Simulation summary

Formula  Symmetry  Theory  Remark  Result
Ga₂Cu₃Ca  No. 65  DFT-r2SCAN  -  volume of the unit cell 189.7 Å³; number of formula units Z 2
MnIr2Ga  Fm-3m  rev-vdW-DF2  -  volume of the unit cell (16 atoms) 221.4 Å³
TaRu3Si2  P4/mmm  DFT-PBEsol  -  volume of the unit cell (6 atoms) 79.91 Å³; volume per atom 13.32 Å³
Al₂GaAu₂  No. 36  SevenNet-l3i5 (machine-learned potential)  doubtful: it relaxed to a cell whose proportions differ from the given one's by over 8%  volume of the unit cell (20 atoms) 361.5 Å³; volume per atom 18.07 Å³
SnAu₂Sc₂Ge  No. 115  DFT-r2SCAN  -  volume of the unit cell 128.2 Å³; number of formula units Z 1
AuZrCl₆  No. 2  HSE06+D3(BJ)  -  volume of the unit cell 196.7 Å³; number of formula units Z 1
ordered MoAlGe₀.₅Si₀.₅  No. 99  DFT-r2SCAN  -  volume of the unit cell 87.84 Å³; number of atoms in the cell 6
LiAu₅  No. 123  DFT-PBEsol  -  volume of the unit cell 97.44 Å³; number of formula units Z 1
Sn₂In₂Pd  No. 100  DFT-r2SCAN  -  volume of the unit cell 241.7 Å³; number of formula units Z 2
Zr₂TeSe  No. 74  r²SCAN+D3(BJ)  -  volume of the unit cell 374.9 Å³; number of formula units Z 4
C₁₀H₅ClS₃  No. 2  HSE06+D3  -  volume of the unit cell (Z = 2) 530.5 Å³; volume per atom 13.96 Å³
Mn₄Ca₃NaHSi₈O₂₃  No. 1  r²SCAN+U  -  volume of the unit cell (Z = 2) 924.0 Å³; volume per atom 11.55 Å³
SnSi₅  No. 10  DFT-PBE  -  volume of the unit cell (Z = 2) 271.0 Å³; volume per atom 22.58 Å³
Ti4Sn2N  I4/mmm  DFT-r2SCAN  -  volume of the unit cell (14 atoms) 237.9 Å³; volume per atom 16.99 Å³
Ag4TeSe5  I4/m  DFT-r2SCAN  -  volume of the unit cell 436.8 Å³; number of atoms in the cell 20
Mn3Ir2Au  P4/mmm  DFT-r2SCAN  -  volume of the unit cell (6 atoms) 87.00 Å³; volume per atom 14.50 Å³